DFT results

Task: estimate the r2SCAN result for RaNiO3 in P4mm.
Answer: calculated band gap 0.00 eV

Task: estimate the PBEsol result for LiBaAs in P63/mmc.
Answer: calculated band gap 0.80 eV

Q: What does HSE06 give for CsSrMnS4 in P21/m?
A: The calculated band gap is 1.21 eV.

Task: estimate the HSE06 result for RbPuF5 in C2/c.
Answer: calculated band gap 3.76 eV